DFT results

Li3Ga3Se4S2 (C2) by GGA-PBE => unit cell volume (Z = 2) 544.1 Å³, volume per atom 22.67 Å³
Pd4Ag3 (R-3m) by revTPSS => conventional cell volume (hexagonal axes, 21 atoms) 321.9 Å³, volume per atom 15.33 Å³
Mg2ScSbO6 (R3) by r²SCAN => unit cell volume (hexagonal axes) 328.8 Å³, number of atoms in the cell 30
Sc2CoIn8 (P4/mmm) by r2SCAN+rVV10 => volume of the conventional unit cell 233.5 Å³, number of atoms in the cell 11
ScYO3 (R-3) by r²SCAN => volume of the conventional unit cell (hexagonal axes, 30 atoms) 391.2 Å³
LiVTe2 (P6_3/mmc) by optB88-vdW => volume of the unit cell (8 atoms) 174.9 Å³
Pt2Ni2AgRu3 (I4mm) by SevenNet-0 (machine-learned potential) => unit cell volume (16 atoms) 225.9 Å³
CGeSi3 (C2/m) by MACE-MPA-0 (machine-learned potential) => cell volume V 329.7 Å³, number of atoms in the cell 20